C4 N6 (Cmce) was studied in DFT-HSE06, where its HSE06 Fermi surface complexity factor for electrons equals 0.8, its HSE06 electron effective mass along the lightest direction equals 3.35 mₑ, its me* (HSE06, heaviest direction) equals 3.95 mₑ, its HSE06 minimum direct CB1–CB2 splitting near the CBM equals 0.07 eV, its assured Nv*K* for electrons (HSE06) equals 0.8 and its assured HSE06 electron DOS effective mass equals 3.17 mₑ.

Within DFT-HSE06, Ca2 Na1 O1 Sb1 (P4/mmm) is found to have a HSE06 Fermi surface complexity factor for electrons of 1.3, a HSE06 electron effective mass along the lightest direction of 0.10 mₑ, a me* (HSE06, heaviest direction) of 0.45 mₑ, a HSE06 minimum direct CB1–CB2 splitting near the CBM of 1.32 eV, an assured Nv*K* for electrons (HSE06) of 1.3 and an assured HSE06 electron DOS effective mass of 0.26 mₑ.